Computed values

compound & symmetry & functional & conventional cell volume (hexagonal axes) [Å³] & number of formula units Z & volume per atom [Å³] \\
\hline
SnZrO3 & R3m & DFT (PBEsol) & 216.8 & 3 & 14.45 \\